BLYP run on tetragonal HfZr3P2 in I4mm, no. 107 finished: DOS within ~0.2 eV of EF = 0.605 states/eV per atom
r2SCAN run on hcp elemental cadmium finished: DOS within ~0.2 eV of EF = 0.259 states/eV per atom, direction-averaged Drude plasma frequency = 7.857 eV, basal-plane Drude plasma energy ħω_p = 7.676 eV, unscreened plasma frequency along c = 8.208 eV, direction-averaged ρλ = 12.65 10⁻¹⁶ Ω m², in-plane ρλ product = 12.83 10⁻¹⁶ Ω m²
rev-vdW-DF2 run on 1T-niobium(IV) sulfide, +2.4% [1-100] uniaxial strain, lateral dimensions fixed finished: DOS within ~0.2 eV of EF = 0.621 states/eV per atom, average vF = 4.354 10⁵ m/s, elastic strain energy = 4.893 meV atom⁻¹, uniaxial stress (tension positive) = 3.575 GPa
r2SCAN+rVV10 run on tetragonal NiZn8 in I4/mmm, no. 139 finished: DOS within ~0.2 eV of EF = 0.237 states/eV per atom